Calculated properties

compound	space group	case	method	result
YAg$_{8}$(101) slab	I4/mmm	7.6 Å film	HSE06	workfunction 3.86 eV
Mg4MoRh5	P4/mmm	-	r²SCAN	mean Mg Bader volume 5.1 Å^3; mean Mo Bader volume 13.9 Å^3; mean Rh Bader volume 22.4 Å^3